First-principles data

* SrTeSe3 (Pnma): r2SCAN+rVV10 electron DOS mass mde 0.80 m₀, Nc at 300 K 1.8e+19 cm^-3, energy distance from the lowest conduction band to the next 0.00 eV, hole mass 0.41 m₀, valence band DOS mass 0.77 m₀, Nv at 300 K 1.7e+19 cm^-3
* FrTaF6 (R-3): r²SCAN electron DOS mass mde 25 m₀, Nc at 300 K 3.2e+21 cm^-3, energy distance from the lowest conduction band to the next 0.00 eV, hole mass 18 m₀, valence band DOS mass 39 m₀, Nv at 300 K 6e+21 cm^-3
* ZnBeTe2 (Pmn2_1): r2SCAN+rVV10 electron DOS mass mde 1.4 m₀, Nc at 300 K 4e+19 cm^-3, energy distance from the lowest conduction band to the next 0.00 eV, hole mass 0.47 m₀, valence band DOS mass 0.65 m₀, Nv at 300 K 1.3e+19 cm^-3
* scheelite-type NaLaMo2O8 (I-4): r²SCAN electron DOS mass mde 3.4 m₀, Nc at 300 K 1.6e+20 cm^-3, energy distance from the lowest conduction band to the next 0.18 eV, hole mass 3.7 m₀, valence band DOS mass 7.7 m₀, Nv at 300 K 5.3e+20 cm^-3
* lithium chromate (R-3): r²SCAN electron DOS mass mde 23 m₀, Nc at 300 K 2.7e+21 cm^-3, energy distance from the lowest conduction band to the next 0.00 eV, hole mass 14 m₀, valence band DOS mass 14 m₀, Nv at 300 K 1.2e+21 cm^-3
* In3SbTe6 (P2_1/m): r2SCAN+rVV10 electron DOS mass mde 0.36 m₀, Nc at 300 K 5.4e+18 cm^-3, energy distance from the lowest conduction band to the next 0.02 eV, hole mass 0.50 m₀, valence band DOS mass 1.3 m₀, Nv at 300 K 3.6e+19 cm^-3
* Cs2MnV2O6Br2 (Cmm2): r2SCAN+U electron DOS mass mde 15 m₀, Nc at 300 K 1.5e+21 cm^-3, energy offset of the next same-spin conduction band 0.01 eV, hole mass 12 m₀, valence band DOS mass 12 m₀, Nv at 300 K 1e+21 cm^-3
* BaCdScF7 (Cmcm): r²SCAN electron DOS mass mde 0.72 m₀, Nc at 300 K 1.5e+19 cm^-3, energy distance from the lowest conduction band to the next 0.81 eV, hole mass 9.0 m₀, valence band DOS mass 14 m₀, Nv at 300 K 1.4e+21 cm^-3